* Hf6MnGa2 (P-62m): DFT-r2SCAN intraband plasma frequency 2.18 eV, rms band velocity at the Fermi level 2.18 ×10⁵ m/s, product of electrical resistivity ρ and carrier mean free path λ 24.6 ×10⁻¹⁶ Ω m², lowest Drude plasma frequency 1.46 eV, plasma frequency along the direction where it is highest 3.15 eV, ρ0λ along the best axis 12.4 ×10⁻¹⁶ Ω m²
* PbCuOsO5 (C2/c): r2SCAN+U maximum sphere-projected spin moment 0.27 μB, energy of the lowest competing magnetic order relative to the lowest altermagnetic order -12 meV per magnetic atom